formula & symmetry & method & remark & result \\
\hline
Ga$_{3}$N$_{2}$P & I$\bar{4}$m2 & PET-OMAD-S (machine-learned potential) & - & cell volume 166.7 Å³; number of atoms in the cell 12 \\
AuCuP$_{2}$Sr$_{2}$ & P$\bar{6}$m2 & MS0 & - & unit cell volume 132.8 Å³; number of formula units Z 1 \\
Rn & P6$_{3}$/mmc & BEEF-vdW & - & unit-cell volume 160.6 Å³; number of atoms in the cell 2 \\
Cs2RbKF4 & P2/m & HSE12s & - & cell volume (8 atoms) 191.8 Å³ \\
ordered Ta$_{0.5}$Nb$_{0.5}$N & P$\bar{6}$m2 & GGA-PBE & - & volume of the unit cell (4 atoms) 43.62 Å³ \\
Y4SiGe3 & Cm & r²SCAN & - & volume of the conventional unit cell 359.5 Å³; number of atoms in the cell 16 \\
BFe & Pnma & GGA-PBEsol & - & unit cell volume (Z = 4) 61.87 Å³; volume per atom 7.734 Å³ \\
PbSSe & P$\bar{4}$m2 & r²SCAN+D3(BJ) & doubtful: it relaxed to a cell whose proportions differ from the given one's by over 8% & volume of the unit cell 169.9 Å³; number of atoms in the cell 6 \\
BiInLi$_{4}$O$_{6}$ & C2 & r²SCAN & - & unit cell volume (24 atoms) 251.8 Å³; volume per atom 10.49 Å³ \\
cubic CaTiO3 & Pm-3m & r²SCAN0 & - & unit cell volume 56.05 Å³; number of formula units Z 1 \\
O$_{2}$Ti & Fd$\bar{3}$m & r²SCAN & - & volume of the conventional unit cell 584.2 Å³; number of formula units Z 16 \\
Ag8BrCl & P4/nmm & rev-vdW-DF2 & - & cell volume (20 atoms) 402.0 Å³; volume per atom 20.10 Å³ \\
NbAlC & P4/nmm & revPBE & - & volume of the conventional unit cell 80.63 Å³; number of formula units Z 2 \\
AgNa$_{2}$TaTe$_{4}$ & P$\bar{4}$2m & r²SCAN+rVV10 & - & volume of the conventional unit cell (8 atoms) 353.8 Å³ \\
rock-salt MgSe & Fm-3m & GGA-PBE & - & conventional cell volume 167.1 Å³; number of atoms in the cell 8 \\
AlGaN$_{2}$ & P3m1 & GGA-PBE & - & unit cell volume 44.88 Å³; number of formula units Z 1; volume per atom 11.22 Å³ \\
Al$_{15}$N$_{16}$O$_{16}$SbZn$_{16}$ & Cm & r²SCANh & - & unit cell volume (Z = 2) 1426 Å³ \\
ScCoSi & Pnma & LDA & - & conventional cell volume (12 atoms) 164.9 Å³ \\
CdTe$_{2}$Zn & P$\bar{4}$m2 & r²SCAN+rVV10 & - & cell volume V 124.9 Å³; number of formula units Z 1 \\
GePt$_{3}$Si$_{2}$ & Cm & r²SCAN+rVV10 & - & unit cell volume 192.8 Å³; number of formula units Z 2; volume per atom 16.07 Å³ \\
HfSiZr & P4/nmm & HSE06 & - & unit-cell volume 115.1 Å³; number of atoms in the cell 6 \\
ordered Hg$_{0.25}$Zn$_{0.75}$S$_{0.75}$Te$_{0.25}$ & P3m1 & r²SCAN+rVV10 & - & volume of the unit cell (8 atoms) 183.8 Å³; volume per atom 22.98 Å³ \\
InN$_{4}$ScY$_{2}$ & I4/mmm & PET-OMat-S+D3(BJ) (machine-learned potential) & - & cell volume 212.6 Å³; number of formula units Z 2 \\
N$_{9}$Sc$_{6}$Ti$_{6}$Zn$_{8}$ & P$\bar{3}$ & r²SCAN & - & unit cell volume (Z = 1) 363.1 Å³ \\
Co$_{2}$MgZr & Fm$\bar{3}$m & GGA-PBEsol & - & conventional cell volume (Z = 4) 225.8 Å³ \\
Ta3Os4SiB2 & P4/mbm & GGA-PBE & - & unit-cell volume 268.0 Å³; number of formula units Z 2 \\
K$_{2}$Se$_{3}$Ti & Cmcm & HSEsol & - & unit-cell volume 703.2 Å³; number of formula units Z 4 \\
Nb$_{2}$Ru$_{3}$Y & P4/mmm & r²SCAN+SOC & - & unit-cell volume 103.5 Å³; number of atoms in the cell 6 \\
alumotantite (AlO$_{4}$Ta) & - & r²SCAN & - & cell volume V (Z = 4) 240.2 Å³ \\
Ge$_{3}$Sb$_{2}$Se$_{3}$Te$_{3}$ & R3m & r²SCAN+rVV10 & - & unit cell volume (hexagonal axes) 894.4 Å³; number of formula units Z 3; volume per atom 27.10 Å³ \\
Rh6IrPt & P4/mmm & SevenNet-l3i5 (machine-learned potential) & - & unit cell volume (Z = 1) 116.1 Å³; volume per atom 14.51 Å³ \\
Ag$_{2}$CoSn & Fm$\bar{3}$m & GGA-PBE & - & volume of the conventional unit cell (16 atoms) 283.9 Å³; volume per atom 17.74 Å³ \\